Simulation summary

NaCuCdS2 [P3m1, No. 156] by r2SCAN => ΔHf -0.81 eV per atom